Computed values

compound & space group & system & theory & result \\
\hline
As$_2$NiPd$_2$ & Ibam & - & r2SCAN & distance between the nearest nickel and arsenic atoms 2.35 Å; distance between the nearest palladium and arsenic atoms 2.51 Å \\
(Bi$_{0.9}$As$_{0.1}$)$_2$Te$_3$ & R$\bar{3}$m & chemically disordered alloy & HSE06 & E$_c$(k) − E$_{VBM}$ at zone-boundary k = (0.5, 0, 0.5) 1.14 eV; energy gap E$_g$ from the VBM to the CB valley at k ≈ (0.13, 0.13, 0) 1.22 eV \\